DFT results

Within DFT (r2SCAN), quaternary Heusler AlCoFeV is found to have an interband ε2 at 3 eV of 24 and an interband ε2 at 5 eV of 6.2.